HgAl2O4 [Fd-3m] by r²SCAN -> CBM effective mass 0.27 mₑ
rutile germanium dioxide [P42/mnm], at 12 GPa by GGA-PBE -> CBM effective mass 0.24 mₑ